Formula  Symmetry  System  Functional  Remark  Result
TlAgICl  P3m1  -  HSE  -  computed E_g^dir 3.14 eV; computed band gap in the presence of spin-orbit coupling 2.88 eV; computed lowest direct energy gap with spin–orbit effects 2.89 eV
SrTa4O8  Cm  -  r²SCAN  -  magnetization M 0.00 μB per atom
C3H5As3O8  Cmc21, No. 36  -  G0W0+BSE  -  binding energy E_bind of the lowest momentum-direct exciton 0.939 eV; spectral position of the lowest-energy bright exciton 3.650 eV; index of refraction at 589 nm (excitons included) 1.804
Cd4S3Se  Pmn21, No. 31  substitutional aluminum on the cadmium site (site 1 of 3), 1 out of 16  PET-MAD-S 1.6 (machine-learned potential)  -  substitution energy E_sub -0.65 eV
C8H4N4O2Pb  C2221, No. 20  electron transport  HSE06 + SOC  The electrons are so heavy that they may hop rather than move in bands, which the calculation assumes  Seebeck coefficient (1e+18 cm⁻³ doping, 600 K) -758 μV/K; Seebeck coefficient (1e+19 cm⁻³ doping, 600 K) -560 μV/K; Seebeck coefficient (1e+20 cm⁻³ doping, 600 K) -361 μV/K; Seebeck coefficient (1e+21 cm⁻³ doping, 600 K) -160 μV/K
YMnTeO6  C2/c, No. 15  -  r2SCAN+U  -  formation energy from the elements -2.28 eV per atom
KBe4As3  P4/mmm, No. 123  neutral potassium monovacancy, 32-atom supercell  r²SCAN  doubtful  total spin moment per cell 0.329 μ_B; highest spin moment of any atom 0.021 μ_B
VS2/1L WSSe (S side down) contact  -  -  r2SCAN+rVV10  -  work per unit area to rigidly separate the interface 0.343 J m⁻²; interlayer spacing at the contact 3.14 Å; WF of the contact 5.69 eV; vacuum level with the sheet relative to that without it -0.933 eV
Fd-3m MgAl2O4(110) on Fd-3m Ge(110)  -  -  r2SCAN+rVV10 with HSE06 band edges  -  valence band offset E_v(MgAl2O4) − E_v(Ge) -4.61 eV; conduction band offset E_c(MgAl2O4) − E_c(Ge) 1.99 eV
HgNiGe2O6  C2/c, No. 15  -  r2SCAN+U shifted to the HSE06 gap  -  refractive index n (λ → ∞) 1.96; optical dielectric constant 3.82; real refractive index (589 nm) 2.00; Δn(λ → ∞) 0.093; birefringence value (Δn) at λ = 589 nm 0.099; V_d 26
SrCaGa4O8  Imm2  -  r2SCAN shifted to the HSE06 gap  -  photon energy hν at the 1 per micron onset of direct absorption 4.82 eV; computed absorption onset relative to the band gap 0.07 eV; photon energy hν at the 10 per micron onset of direct absorption 5.39 eV; α_dir(589 nm) 0.00 per μm; ideal PCE at 0.5 μm absorber thickness (direct transitions only) 0.0 %
CdZn2SSe2  Imm2  -  TASK  -  computed band gap 2.66 eV